Ca5La [No. 123] / DFT (r2SCAN) / energy above the convex hull: 34 meV atom⁻¹ / cohesive energy: 2.36 eV/atom / D(EF): 1.10 per eV per atom / band value of the electronic specific heat coefficient: 15.60 mJ/(mol K²) / volumetric mass density: 2.21 g cm⁻³
La3Mg3PdIn2 [No. 189] / DFT (r2SCAN) / energy above the convex hull: 30 meV atom⁻¹ / cohesive energy: 3.42 eV/atom / D(EF): 0.84 per eV per atom / band value of the electronic specific heat coefficient: 17.82 mJ/(mol K²) / volumetric mass density: 5.58 g cm⁻³
Nb2N3 [No. 62] / DFT (r2SCAN) / energy above the convex hull: 13 meV atom⁻¹ / cohesive energy: 6.57 eV/atom / D(EF): 0.24 per eV per atom / band value of the electronic specific heat coefficient: 2.80 mJ/(mol K²) / volumetric mass density: 7.57 g cm⁻³
Ti3FeCo4 [P4/mmm] / DFT (r2SCAN) / energy above the convex hull: 9 meV atom⁻¹ / cohesive energy: 5.05 eV/atom / D(EF): 0.46 per eV per atom / band value of the electronic specific heat coefficient: 8.56 mJ/(mol K²) / volumetric mass density: 7.02 g cm⁻³
Ti4Pd5Cu [No. 123] / DFT (r2SCAN) / energy above the convex hull: 83 meV atom⁻¹ / cohesive energy: 4.79 eV/atom / D(EF): 0.58 per eV per atom / band value of the electronic specific heat coefficient: 13.7 mJ/(mol K²) / volumetric mass density: 8.59 g cm⁻³
ScHfCu [P4/nmm] / DFT (r2SCAN) / energy above the convex hull: 52 meV atom⁻¹ / cohesive energy: 4.89 eV/atom / D(EF): 0.77 per eV per atom / band value of the electronic specific heat coefficient: 5.43 mJ/(mol K²) / volumetric mass density: 8.34 g cm⁻³ / formation enthalpy with spin-orbit coupling: -0.129 eV/atom
LaCuSn2 [No. 63] / DFT (r2SCAN) / energy above the convex hull: 2 meV atom⁻¹ / cohesive energy: 4.19 eV/atom / D(EF): 0.25 per eV per atom / band value of the electronic specific heat coefficient: 2.40 mJ/(mol K²) / volumetric mass density: 7.47 g cm⁻³ / formation enthalpy with spin-orbit coupling: -0.600 eV/atom
CaLaPt2 [Fm-3m] / DFT (r2SCAN) / energy above the convex hull: 59 meV atom⁻¹ / cohesive energy: 5.43 eV/atom / D(EF): 0.45 per eV per atom / band value of the electronic specific heat coefficient: 4.28 mJ/(mol K²) / volumetric mass density: 10.41 g cm⁻³ / formation enthalpy with spin-orbit coupling: -1.034 eV/atom
Co5CuGe3 [No. 193] / DFT (r2SCAN) / energy above the convex hull: 88 meV atom⁻¹ / cohesive energy: 4.33 eV/atom / D(EF): 0.34 per eV per atom / band value of the electronic specific heat coefficient: 7.20 mJ/(mol K²) / volumetric mass density: 9.19 g cm⁻³
CaMg4Ir [No. 51] / DFT (r2SCAN) / energy above the convex hull: 20 meV atom⁻¹ / cohesive energy: 2.94 eV/atom / D(EF): 0.49 per eV per atom / band value of the electronic specific heat coefficient: 6.96 mJ/(mol K²) / volumetric mass density: 3.95 g cm⁻³ / formation enthalpy with spin-orbit coupling: -0.257 eV/atom
BaCu3Rh4O12 [Im-3] / r2SCAN+U / energy above the convex hull: 56 meV atom⁻¹ / D(EF): 0.33 per eV per atom / band value of the electronic specific heat coefficient: 15.6 mJ/(mol K²) / volumetric mass density: 7.30 g cm⁻³
LaAg8Al4 [No. 139] / DFT (r2SCAN) / energy above the convex hull: 0.0 meV atom⁻¹ / cohesive energy: 3.39 eV/atom / D(EF): 0.36 per eV per atom / band value of the electronic specific heat coefficient: 10.9 mJ/(mol K²) / volumetric mass density: 7.83 g cm⁻³
silver tellurate (Ag2TeO4) [No. 70] / DFT (r2SCAN) / energy above the convex hull: 120 meV atom⁻¹ / cohesive energy: 3.33 eV/atom / D(EF): 0.04 per eV per atom / band value of the electronic specific heat coefficient: 0.70 mJ/(mol K²) / volumetric mass density: 6.27 g cm⁻³ / formation enthalpy with spin-orbit coupling: -0.548 eV/atom
Rh3Se4 [No. 12] / DFT (r2SCAN) / energy above the convex hull: 38 meV atom⁻¹ / cohesive energy: 4.23 eV/atom / D(EF): 0.36 per eV per atom / band value of the electronic specific heat coefficient: 5.88 mJ/(mol K²) / volumetric mass density: 7.96 g cm⁻³
Ti2MoZn [No. 225] / DFT (r2SCAN) / energy above the convex hull: 37 meV atom⁻¹ / cohesive energy: 4.29 eV/atom / D(EF): 1.01 per eV per atom / band value of the electronic specific heat coefficient: 9.48 mJ/(mol K²) / volumetric mass density: 6.89 g cm⁻³
La4Co7Ge6 [No. 229] / DFT (r2SCAN) / energy above the convex hull: 192 meV atom⁻¹ / cohesive energy: 4.59 eV/atom / D(EF): 0.45 per eV per atom / band value of the electronic specific heat coefficient: 18.0 mJ/(mol K²) / volumetric mass density: 7.61 g cm⁻³
SrMgSn3 [No. 119] / DFT (r2SCAN) / energy above the convex hull: 104 meV atom⁻¹ / cohesive energy: 2.99 eV/atom / D(EF): 0.44 per eV per atom / band value of the electronic specific heat coefficient: 5.15 mJ/(mol K²) / volumetric mass density: 5.22 g cm⁻³ / formation enthalpy with spin-orbit coupling: -0.337 eV/atom
CaPd3B [No. 11] / DFT (r2SCAN) / energy above the convex hull: 70 meV atom⁻¹ / cohesive energy: 4.69 eV/atom / D(EF): 0.23 per eV per atom / band value of the electronic specific heat coefficient: 2.70 mJ/(mol K²) / volumetric mass density: 7.89 g cm⁻³
Li2RaZn2Ge2 [No. 166] / DFT (r2SCAN) / energy above the convex hull: 0.0 meV atom⁻¹ / cohesive energy: 2.63 eV/atom / D(EF): 0.23 per eV per atom / band value of the electronic specific heat coefficient: 3.85 mJ/(mol K²) / volumetric mass density: 5.74 g cm⁻³ / formation enthalpy with spin-orbit coupling: -0.439 eV/atom
La8Sb3As3 [No. 5] / r2SCAN+rVV10 / energy above the convex hull: 42 meV atom⁻¹ / cohesive energy: 5.10 eV/atom / D(EF): 0.96 per eV per atom / band value of the electronic specific heat coefficient: 31.6 mJ/(mol K²) / volumetric mass density: 6.71 g cm⁻³ / formation enthalpy with spin-orbit coupling: -1.432 eV/atom
Nb2V4W5 [No. 2] / DFT (r2SCAN) / energy above the convex hull: 57 meV atom⁻¹ / cohesive energy: 6.52 eV/atom / D(EF): 0.87 per eV per atom / band value of the electronic specific heat coefficient: 22.7 mJ/(mol K²) / volumetric mass density: 12.9 g cm⁻³ / formation enthalpy with spin-orbit coupling: -0.022 eV/atom
Ag4Al7 [No. 1] / DFT (r2SCAN) / energy above the convex hull: 56 meV atom⁻¹ / cohesive energy: 3.30 eV/atom / D(EF): 0.30 per eV per atom / band value of the electronic specific heat coefficient: 7.8 mJ/(mol K²) / volumetric mass density: 5.70 g cm⁻³
Mg4Pt2In5 [P2/m] / DFT (r2SCAN) / energy above the convex hull: 63 meV atom⁻¹ / cohesive energy: 3.16 eV/atom / D(EF): 0.33 per eV per atom / band value of the electronic specific heat coefficient: 8.7 mJ/(mol K²) / volumetric mass density: 7.63 g cm⁻³ / formation enthalpy with spin-orbit coupling: -0.399 eV/atom
Ti5Si2Bi [No. 140] / DFT (r2SCAN) / energy above the convex hull: 25 meV atom⁻¹ / cohesive energy: 4.98 eV/atom / D(EF): 0.84 per eV per atom / band value of the electronic specific heat coefficient: 15.76 mJ/(mol K²) / volumetric mass density: 6.19 g cm⁻³ / formation enthalpy with spin-orbit coupling: -0.591 eV/atom